Calculated properties

formula	symmetry	case	theory	WF [eV]
Fe2NiGa	F-43m	(111) surface, ending in Fe over Ga	DFT-r2SCAN	3.69
DyGa₃(101̄4) surface	R3̄m	-	DFT-r2SCAN	4.16
V₇W₆(101̄1) surface	R3̄m	thickness t = 4.2 Å	SG4	4.25
Zr2Ti2VN5	I4mm	(110) surface, 8.7 Å film	DFT-HSE06	2.31
ZrCo₃B₂(112̄0) surface	R3̄m	top layer B, then 2 B	DFT-r2SCAN	5.34
Pd7SnSb2	I4/mmm	(116) surface	DFT-r2SCAN	4.73
CaSc₂S₃(101̄2) surface	P3̄m1	top layer ScS, then CaS	DFT-r2SCAN	2.28
Nb₆Mo₅Pt(001) surface	Immm	thickness t = 20.3 Å	DFT-r2SCAN	4.61